DFT results

r2SCAN+U run on MgGaMoO4 [Imma] finished: c-axis hole mass mh,c = 3.5 m_e, mh* along b = 5.1 m_e, hole eff. mass (a direction) = 10 m_e
r2SCAN run on B19 WIr, (001) slab finished: surface energy = 2.7 J m⁻²
HSE06+BSE run on LiNb3O8 [Cm], at 8 GPa finished: binding energy of the first direct exciton = 0.834 eV, RI at 589 nm (incl. excitons) = 2.249
r2SCAN+rVV10 with HSE06 band edges run on rhombohedral CaCN2 (01-12)/rhombohedral Bi2Se3 (0001) heterojunction finished: Ev(CaCN2) - Ev(Bi2Se3) = 0.23 eV